| Compound | Space group | Functional | Result |
|---|---|---|---|
| β-silver iodate | - | r2SCAN+rVV10 | unit cell volume 601.6 Å³; number of formula units Z 8; volume per atom 15.04 Å³ |
| PtSSe | Cm | rVV10 | unit cell volume (18 atoms) 374.2 Å³ |
| K2GaF5 | P4/mmm | HSE06 | volume of the unit cell 140.4 Å³; number of formula units Z 1 |
| sodium lanthanum titanate | Amm2 | MACE-MPA-0 (machine-learned potential) | unit cell volume 239.7 Å³; number of formula units Z 2; volume per atom 11.99 Å³ |
| yttrium oxyselenide | I4/mmm | r2SCAN+rVV10 | unit cell volume 174.2 Å³; number of formula units Z 2 |
| Sc4AuAl3 | P4/mmm | r2SCAN | volume of the conventional unit cell 154.6 Å³; number of formula units Z 1; volume per atom 19.32 Å³ |
| LaTi2PdIr | I4mm | r2SCAN | cell volume 204.3 Å³; number of atoms in the cell 10 |
| U2TaC2 | C2/m | r2SCAN | cell volume (10 atoms) 142.7 Å³ |
| Zr2N2Se | P6_3/mmc | r2SCAN | volume of the unit cell 153.3 Å³; number of atoms in the cell 10; volume per atom 15.33 Å³ |
| Ti3Zr3VBi2 | P-62m | PBEsol | cell volume V 181.6 Å³; number of atoms in the cell 9 |
| Cs2CuNbSe4 | Fddd | PBE+D3 | cell volume (Z = 8) 2097 Å³ |
| magnesium hydroxychloride | P2_1/m | r2SCAN+D3 | unit cell volume 110.5 Å³; number of atoms in the cell 8; volume per atom 13.81 Å³ |
| NiIn7V8O32 | C2/m | r2SCAN | unit cell volume 1275 Å³; number of atoms in the cell 96 |
| AuNiCd2Pb2 | F222 | AM05 | unit cell volume 508.9 Å³; number of formula units Z 4 |
| LaAu4Ag2 | I4/mmm | HSE06 | conventional cell volume 285.7 Å³; number of formula units Z 2; volume per atom 20.40 Å³ |
| ordered AlP0.25As0.75 | P-4m2 | PBEsol | conventional cell volume 178.2 Å³; number of atoms in the cell 8 |
| KLi2LaCl6 | R3 | r2SCAN+rVV10 | volume of the unit cell (hexagonal axes) 722.1 Å³; number of atoms in the cell 30 |
| In2AlPAs2 | Cm | PBE+D3(BJ) | conventional cell volume (Z = 2) 304.5 Å³ |
| ordered Cd0.5Zn0.5S0.5Se0.5 | R3m | Stillinger-Weber (force field) | conventional cell volume (hexagonal axes, 12 atoms) 285.9 Å³ |
| Cu2GeO3 | Cm | HSE06 | unit cell volume 263.5 Å³; number of atoms in the cell 24 |
| RuPd3Ir2Si3 | Imm2 | PBEsol | unit cell volume 499.3 Å³; number of atoms in the cell 36 |
| FeInSe3 | P3m1 | r2SCAN+rVV10 | unit cell volume 123.9 Å³; number of atoms in the cell 5 |
| TiNi5 | C2/m | r2SCAN | conventional cell volume (Z = 2) 133.4 Å³ |
| NaInSn2Br8 | P2/m | r2SCAN+rVV10 | unit cell volume 384.1 Å³; number of atoms in the cell 12 |